{"compound": "Cu3TaTe4", "space_group": "P-43m", "system": "at 600 K", "method": "r2SCAN+rVV10", "frequency below which heat is carried (50%) [cm-1]": 33, "frequency below which heat is carried (90%) [cm-1]": 59}
{"compound": "Ba5PtSe4", "space_group": "I4/mmm", "system": "300 K", "method": "r2SCAN+rVV10", "frequency below which heat is carried (50%) [cm-1]": 52, "frequency below which heat is carried (90%) [cm-1]": 97}